Electrons in Ga3AsS3 (Cm) was studied in r2SCAN + SOC, where its Seebeck coefficient at 300 K and a carrier concentration of 1e+18 cm⁻³ equals -294 uV/K, its Seebeck coefficient at 300 K and a carrier concentration of 1e+19 cm⁻³ equals -129 uV/K and its Seebeck coefficient at 300 K and a carrier concentration of 1e+20 cm⁻³ equals -64 uV/K.
Electrons in Sr6Se5 (C2/m) was studied in HSE06 + SOC, where its Seebeck coefficient at 300 K and a carrier concentration of 1e+18 cm⁻³ equals -523 uV/K, its Seebeck coefficient at 300 K and a carrier concentration of 1e+19 cm⁻³ equals -326 uV/K, its Seebeck coefficient at 300 K and a carrier concentration of 1e+20 cm⁻³ equals -146 uV/K and its Seebeck coefficient at 300 K and a carrier concentration of 1e+21 cm⁻³ equals -30 uV/K.
Within r2SCAN + SOC, holes in BaCdP2O7 (P-1) (remark: The holes are so heavy that they may hop rather than move in bands, which the calculation assumes) is found to have a Seebeck coefficient at 300 K and a carrier concentration of 1e+18 cm⁻³ of 737 uV/K, a Seebeck coefficient at 300 K and a carrier concentration of 1e+19 cm⁻³ of 538 uV/K, a Seebeck coefficient at 300 K and a carrier concentration of 1e+20 cm⁻³ of 341 uV/K and a Seebeck coefficient at 300 K and a carrier concentration of 1e+21 cm⁻³ of 149 uV/K.
Within HSE06 + SOC, holes in GeSiS3 (P21/c) is found to have a Seebeck coefficient at 300 K and a carrier concentration of 1e+18 cm⁻³ of 643 uV/K, a Seebeck coefficient at 300 K and a carrier concentration of 1e+19 cm⁻³ of 445 uV/K, a Seebeck coefficient at 300 K and a carrier concentration of 1e+20 cm⁻³ of 250 uV/K and a Seebeck coefficient at 300 K and a carrier concentration of 1e+21 cm⁻³ of 89 uV/K.
Within HSE06 + SOC, holes in BaZnF4 (Cmc21) is found to have a Seebeck coefficient at 300 K and a carrier concentration of 1e+18 cm⁻³ of 812 uV/K, a Seebeck coefficient at 300 K and a carrier concentration of 1e+19 cm⁻³ of 614 uV/K, a Seebeck coefficient at 300 K and a carrier concentration of 1e+20 cm⁻³ of 415 uV/K and a Seebeck coefficient at 300 K and a carrier concentration of 1e+21 cm⁻³ of 216 uV/K.
Within r2SCAN + SOC, electrons in MgCd4S5 (I-4) is found to have a Seebeck coefficient at 300 K and a carrier concentration of 1e+18 cm⁻³ of -287 uV/K, a Seebeck coefficient at 300 K and a carrier concentration of 1e+19 cm⁻³ of -116 uV/K and a Seebeck coefficient at 300 K and a carrier concentration of 1e+20 cm⁻³ of -31 uV/K.
Holes in YbCdSn (P-62m) was studied in r2SCAN + SOC (remark: The undoped crystal's own electrons and holes change the coefficient by 10 μV/K or more up to 10²¹ per cm³ at 300 K, up to 10²¹ at 600 K and up to 10²¹ at 900 K, and the second set's often at heavier doping and lower temperature too. Those values, of which some even have their sign reversed, hang on the overlap, and on giving electrons and holes the same relaxation time. r2SCAN can close a real gap), where its Seebeck coefficient at 300 K and a carrier concentration of 1e+18 cm⁻³ equals -144 uV/K, its Seebeck coefficient at 300 K and a carrier concentration of 1e+19 cm⁻³ equals -143 uV/K, its Seebeck coefficient at 300 K and a carrier concentration of 1e+20 cm⁻³ equals -142 uV/K and its Seebeck coefficient at 300 K and a carrier concentration of 1e+21 cm⁻³ equals -67 uV/K.
Within r2SCAN + SOC, holes in Bi2(CO3)3 (I213) is found to have a Seebeck coefficient at 300 K and a carrier concentration of 1e+18 cm⁻³ of 633 uV/K, a Seebeck coefficient at 300 K and a carrier concentration of 1e+19 cm⁻³ of 437 uV/K, a Seebeck coefficient at 300 K and a carrier concentration of 1e+20 cm⁻³ of 254 uV/K and a Seebeck coefficient at 300 K and a carrier concentration of 1e+21 cm⁻³ of 106 uV/K.